Task: estimate the PET-OMat-S (machine-learned potential) result for Er3Sb2Te (space group P-3m1).
Answer: K_0 59 GPa

Task: estimate the DFT (r2SCAN) result for Fe4NiTa (space group F-43m).
Answer: K_0 187 GPa

Task: estimate the r²SCAN+rVV10 result for SbSBr (space group Pnma).
Answer: K_0 24 GPa

Task: estimate the r²SCAN+U result for MgMo2O4 (space group Fd-3m).
Answer: K_0 158 GPa

Task: estimate the DFT (r2SCAN) result for Ba2CuHgO4 (space group P4/mmm).
Answer: K_0 72 GPa
When Ba2CuHgO4 (Hg-1201, P4/mmm) is measured, the bulk modulus is 69.4 GPa (optimally doped).

Q: What does DFT (r2SCAN) give for Hf2Ni2Zr3 (space group C2/m)?
A: The K_0 is 117 GPa.

Task: estimate the r²SCAN+U result for Ba3BiFe2O9 (space group P-3m1).
Answer: K_0 143 GPa

Task: estimate the DFT (r2SCAN) result for ScMgCuZn (space group F-43m).
Answer: K_0 81 GPa

Q: What does r²SCAN+rVV10 give for BiTe2Tl (space group R-3m)?
A: The K_0 is 35 GPa.

Task: estimate the DFT (r2SCAN) result for NiPt (space group Pm).
Answer: K_0 223 GPa

Task: estimate the r²SCAN+rVV10 result for HfSeTaTe3 (space group Pm).
Answer: K_0 32 GPa

Task: estimate the SevenNet-l3i5 (machine-learned potential) result for Al5Ge4Rh2Y6Zn (space group Amm2).
Answer: K_0 93 GPa

Task: estimate the r²SCAN+rVV10 result for Mn(C3H6O)2(SCN)2 (space group P-1).
Answer: K_0 13 GPa

Q: What does PET-OMat-S (machine-learned potential) give for Pt8Cu (space group I4/mmm) (on the lattice of Rh8Cu)?
A: The K_0 is 372 GPa.

Q: What does Stillinger-Weber (force field) give for Zn5SeTe4 (space group I-4)?
A: The K_0 is 62 GPa.

Task: estimate the SCAN result for MAX-phase AlNTi2.
Answer: K_0 168 GPa
When it is measured, the bulk modulus is 169 GPa (MAX phase).

Q: What does MACE-MPA-0 (machine-learned potential) give for AlLuO8Ta2 (space group P2/m)?
A: The K_0 is 197 GPa.

Task: estimate the DFT (r2SCAN) result for CuGaV2 (space group P4/mmm).
Answer: K_0 142 GPa

Task: estimate the RPBE result for hcp Tb (space group P63/mmc).
Answer: K_0 36 GPa
Measurements on it find a bulk modulus of 39.9 GPa (298 K, isothermal).

Task: estimate the PET-OMat-S (machine-learned potential) result for CoIn4NiY2 (space group Amm2).
Answer: K_0 78 GPa

Task: estimate the DFT (r2SCAN) result for Co8Sn (space group R-3).
Answer: K_0 177 GPa

Q: What does DFT (r2SCAN) give for LaNiZn (space group C2/m)?
A: The K_0 is 61 GPa.

Task: estimate the DFT (r2SCAN) result for CrCuO3SSr2 (space group P4/nmm).
Answer: K_0 104 GPa

Task: estimate the DFT-PBEsol result for CaIrSn (space group P-62m).
Answer: K_0 103 GPa

Q: What does DFT (r2SCAN) give for HfRhZn (space group Cmcm)?
A: The K_0 is 166 GPa.

Task: estimate the r²SCAN+U+rVV10 result for Al2VCl8 (space group C2/c).
Answer: K_0 13 GPa

Q: What does r²SCAN+rVV10 give for O12Rb2TeW3 (space group P31c)?
A: The K_0 is 64 GPa.

Task: estimate the DFT (r2SCAN) result for Cu4AgSb (space group F-43m).
Answer: K_0 121 GPa

Task: estimate the r²SCAN+rVV10 result for Ga4K2O7 (space group P-31m).
Answer: K_0 146 GPa

Q: What does hybrid DFT (HSE06) give for Nb3VP4 (space group P3m1)?
A: The K_0 is 191 GPa.

Q: What does r²SCAN+rVV10 give for Ba3O5Si (space group I4/mcm)?
A: The K_0 is 88 GPa.

Task: estimate the r²SCAN+U+rVV10 result for Fe2Li2O3 (space group C2).
Answer: K_0 130 GPa